| formula | space group | functional | remark | result |
|---|---|---|---|---|
| La2NbIr4Si3 | P-4m2, tetragonal | DFT (r2SCAN) | - | density of states at the Fermi level 0.67 per eV per atom |
| Fe4Ni5PtCu2 | I4/mmm, tetragonal | GAM | doubtful: it includes the strain energy of another functional's geometry | ΔHf -0.03 eV/atom |